Simulation summary

calcium scandium rhodium antimonide Ca2ScRh4Sb3 (space group P-4m2, No. 115) by r2SCAN meta-GGA => distance to the convex hull 50 meV per atom, cohesion energy 4.63 eV per atom, total density of states (TDOS) at EF 0.54 per eV per atom, γ_bare 12.8 mJ/(mol K²), mass density 7.19 g/cm³, formation energy E_f calculated with spin–orbit coupling (SOC) -0.862 eV per atom